## Ti₄SiAl₃ in Cmmm
PBEsol results
volume of the conventional unit cell (16 atoms): 243.7 Å³

## NbMoV₄ in I-4m2
PET-OMat-S (machine-learned potential) results
unit cell volume (12 atoms): 178.0 Å³
volume per atom: 14.84 Å³